| compound | space group | case | method | result |
|---|---|---|---|---|
| NiV$_{9}$O$_{15}$ | P-1, No. 2 | - | r2SCAN+U | density 5.00 g/cm³; energy above competing phases 16 meV/atom; states at Fermi level 0.21 per eV per atom |
| Sr$_{2}$Ta$_{2}$O$_{7}$ | Cmcm, No. 63 | electron carriers | HSE06 + SOC | highest power factor over relaxation time (300 K) 4.5 ×10¹⁰ W/(m K² s); highest power factor over relaxation time (600 K) 9.6 ×10¹⁰ W/(m K² s); highest power factor over relaxation time (900 K) 18 ×10¹⁰ W/(m K² s) |